Computed values

Within PET-OMat-S (machine-learned potential), Ta5P6 in No. 193 is found to have a unit cell volume of 368.8 Å³ and a number of formula units Z of 2.
Within SevenNet-l3i5 (machine-learned potential), scheelite hafnium germanate is found to have a volume of the unit cell (Z = 4) of 253.6 Å³.
Within r²SCAN, Sc2GaB2 in No. 65 is found to have a cell volume (10 atoms) of 132.9 Å³.
Ti2VW in No. 225 was studied in r2SCAN+D3(BJ), where its conventional cell volume (16 atoms) equals 249.9 Å³.